DFT results

Calculations on N<sub>O</sub> in α-silver gallate with DFT-HSE06 yield a zero phonon line (electron capture at charge 0) of 1.39 eV, a relaxation energy (electron capture at charge 0) of 0.29 eV, a mean phonon energy (electron capture at charge 0) of 58 meV, a lower bound on the Huang Rhys factor (electron capture at charge 0) of 4.9, a classical barrier to nonradiative capture (electron capture at charge 0) of 1.06 eV and an emission peak if radiative (electron capture at charge 0) of 1.10 eV.

Calculations on Co on Sb's site in BaSb2B2O7 [R32] with r2SCAN with HSE06 band edges yield a zero phonon line (hole capture at charge -1) of 2.17 eV, a relaxation energy (hole capture at charge -1) of 0.91 eV, a mean phonon energy (hole capture at charge -1) of 87 meV, a classical barrier to nonradiative capture (hole capture at charge -1) of 0.44 eV, an emission peak if radiative (hole capture at charge -1) of 1.26 eV and an emission width at 300 K (hole capture at charge -1) of 0.68 eV.

With r2SCAN with HSE06 band edges, we obtain for Zr<sub>Sc</sub> in hexagonal delafossite copper scandium oxide a zero phonon line (hole capture at charge -1) of 2.36 eV, a relaxation energy (hole capture at charge -1) of 0.74 eV, a mean phonon energy (hole capture at charge -1) of 52 meV, a lower bound on the Huang Rhys factor (hole capture at charge -1) of 14.0, a classical barrier to nonradiative capture (hole capture at charge -1) of 0.90 eV and an emission peak if radiative (hole capture at charge -1) of 1.63 eV.

Calculations on V<sub>Li</sub> in Li<sub>7</sub>NbO<sub>6</sub> [R3] (Wyckoff 9b, (x, y, z) = (0.02, 0.73, 0.56)) with r2SCAN with HSE06 band edges (remark: further charges may be stable; The perfect crystal gains by a distortion that a defect or a carrier set off in another calculation, so it is probably unstable at 0 K, and these numbers are for the undistorted form) yield a zero phonon line (electron capture at charge 0) of 3.97 eV, a relaxation energy (electron capture at charge 0) of 1.35 eV, a mean phonon energy (electron capture at charge 0) of 65 meV, a lower bound on the Huang Rhys factor (electron capture at charge 0) of 20.9, a classical barrier to nonradiative capture (electron capture at charge 0) of 1.27 eV and an emission peak if radiative (electron capture at charge 0) of 2.62 eV.

Calculations on V<sub>O</sub> in Al<sub>6</sub>Cd<sub>4</sub>MoO<sub>16</sub> [I-43m] (24g site at (0.14, 0.14, 0.57)) with r2SCAN with HSE06 band edges (remark: further charges may be stable) yield a zero phonon line (hole capture at charge +1) of 2.90 eV, a relaxation energy (hole capture at charge +1) of 1.58 eV, a mean phonon energy (hole capture at charge +1) of 46 meV, a classical barrier to nonradiative capture (hole capture at charge +1) of 0.27 eV, an emission peak if radiative (hole capture at charge +1) of 1.32 eV and an emission width at 300 K (hole capture at charge +1) of 0.75 eV.

Calculations on V<sub>O</sub> in BeO<sub>3</sub>Zn<sub>2</sub> [Imm2] (Wyckoff 2b, (x, y, z) = (0, 0.5, 0.3)) with r2SCAN with HSE06 band edges (remark: further charges may be stable) yield a zero phonon line (hole capture at charge +1) of 2.04 eV, a relaxation energy (hole capture at charge +1) of 1.34 eV, a mean phonon energy (hole capture at charge +1) of 39 meV, a lower bound on the Huang Rhys factor (hole capture at charge +1) of 34.2, a classical barrier to nonradiative capture (hole capture at charge +1) of 0.09 eV and an emission peak if radiative (hole capture at charge +1) of 0.70 eV.

Calculations on N<sub>O</sub> in Sn(SO<sub>3</sub>)<sub>2</sub> (stannic sulfite) [P2<sub>1</sub>/c] (site multiplicity 4, Wyckoff letter e, coordinates 0.37 0.65 0.58) with r2SCAN with HSE06 band edges yield a zero phonon line (electron capture at charge 0) of 1.85 eV, a relaxation energy (electron capture at charge 0) of 1.22 eV, a mean phonon energy (electron capture at charge 0) of 85 meV, a lower bound on the Huang Rhys factor (electron capture at charge 0) of 14.3 and a classical barrier to nonradiative capture (electron capture at charge 0) of 0.08 eV.

Calculations on Li vacancy in β-Li3TaO4 [C2/c] (site 8f at 0.19 0.12 0.89) with r2SCAN with HSE06 band edges yield a zero phonon line (electron capture at charge 0) of 4.91 eV, a relaxation energy (electron capture at charge 0) of 1.64 eV, a mean phonon energy (electron capture at charge 0) of 58 meV, a lower bound on the Huang Rhys factor (electron capture at charge 0) of 28.4, a classical barrier to nonradiative capture (electron capture at charge 0) of 1.62 eV and an emission peak if radiative (electron capture at charge 0) of 3.27 eV.

Calculations on V<sub>Ag</sub> in AgGeO<sub>5</sub>Sb [C2/c] with r2SCAN with HSE06 band edges (remark: further charges may be stable) yield a zero phonon line (electron capture at charge 0) of 1.06 eV, a relaxation energy (electron capture at charge 0) of 0.71 eV, a mean phonon energy (electron capture at charge 0) of 57 meV, a lower bound on the Huang Rhys factor (electron capture at charge 0) of 12.4 and a classical barrier to nonradiative capture (electron capture at charge 0) of 0.04 eV.

With r2SCAN with HSE06 band edges, we obtain for Cr<sub>Zr</sub> in orthorhombic-I zirconium(IV) oxide a zero phonon line (electron capture at charge 0) of 3.24 eV, a relaxation energy (electron capture at charge 0) of 1.17 eV, a mean phonon energy (electron capture at charge 0) of 61 meV, a lower bound on the Huang Rhys factor (electron capture at charge 0) of 19.3, a classical barrier to nonradiative capture (electron capture at charge 0) of 0.91 eV and an emission peak if radiative (electron capture at charge 0) of 2.07 eV.

Calculations on Li<sub>Mg</sub> in Ba<sub>2</sub>F<sub>10</sub>Mg<sub>3</sub> [C2/m] (lattice site 4i, frac. coords [0.32, 0, 0.98]) with r2SCAN with HSE06 band edges (remark: further charges may be stable) yield a zero phonon line (electron capture at charge 0) of 6.73 eV, a relaxation energy (electron capture at charge 0) of 2.77 eV, a mean phonon energy (electron capture at charge 0) of 46 meV, a lower bound on the Huang Rhys factor (electron capture at charge 0) of 59.6, a classical barrier to nonradiative capture (electron capture at charge 0) of 1.42 eV and an emission peak if radiative (electron capture at charge 0) of 3.96 eV.

Calculations on Ba<sub>Ca</sub> in Ba<sub>2</sub>C<sub>6</sub>CaN<sub>6</sub>O<sub>6</sub> [R-3] with r2SCAN with HSE06 band edges yield a zero phonon line (electron capture at charge +1) of 5.11 eV, a relaxation energy (electron capture at charge +1) of 1.21 eV, a mean phonon energy (electron capture at charge +1) of 107 meV, a classical barrier to nonradiative capture (electron capture at charge +1) of 3.15 eV, an emission peak if radiative (electron capture at charge +1) of 3.90 eV and an emission width at 300 K (electron capture at charge +1) of 0.86 eV.

Calculations on a terbium atom occupying a titanium lattice site in pseudobrookite-type dialuminium titanium pentaoxide with r2SCAN with HSE06 band edges (remark: further charges may be stable) yield a zero phonon line (electron capture at charge 0) of 3.31 eV, a relaxation energy (electron capture at charge 0) of 1.34 eV, a mean phonon energy (electron capture at charge 0) of 86 meV, a lower bound on the Huang Rhys factor (electron capture at charge 0) of 15.5, a classical barrier to nonradiative capture (electron capture at charge 0) of 0.73 eV and an emission peak if radiative (electron capture at charge 0) of 1.97 eV.

Calculations on H<sub>i</sub> in α-cuprous tetrachloroaluminate with r2SCAN with HSE06 band edges yield a zero phonon line (electron capture at charge 0) of 2.28 eV, a relaxation energy (electron capture at charge 0) of 0.69 eV, a mean phonon energy (electron capture at charge 0) of 86 meV, a classical barrier to nonradiative capture (electron capture at charge 0) of 0.92 eV, an emission peak if radiative (electron capture at charge 0) of 1.59 eV and an emission width at 300 K (electron capture at charge 0) of 0.60 eV.

Calculations on Ru<sub>W</sub> in 2H-tungsten(IV) selenide with DD-RSH-CAM yield a zero phonon line (electron capture at charge +1) of 1.03 eV, a relaxation energy (electron capture at charge +1) of 0.16 eV, a mean phonon energy (electron capture at charge +1) of 16 meV, a lower bound on the Huang Rhys factor (electron capture at charge +1) of 9.6, a classical barrier to nonradiative capture (electron capture at charge +1) of 1.22 eV and an emission peak if radiative (electron capture at charge +1) of 0.87 eV.

With r2SCAN with HSE06 band edges, we obtain for Pm on Zn's site in α-Zn2V2O7 [C2/c] (remark: further charges may be stable) a zero phonon line (hole capture at charge 0) of 2.99 eV, a relaxation energy (hole capture at charge 0) of 0.81 eV, a mean phonon energy (hole capture at charge 0) of 82 meV, a lower bound on the Huang Rhys factor (hole capture at charge 0) of 9.9, a classical barrier to nonradiative capture (hole capture at charge 0) of 1.47 eV and an emission peak if radiative (hole capture at charge 0) of 2.18 eV.